r2SCAN+rVV10 predicts that kesterite BeCu₂Se₄Sn has a unit cell volume (Z = 2) of 340.2 Å³.